crystal, symmetry, functional, DOS at the Fermi level [per eV per atom]
Li4Au2CdAl, P-4m2, r²SCAN, 0.30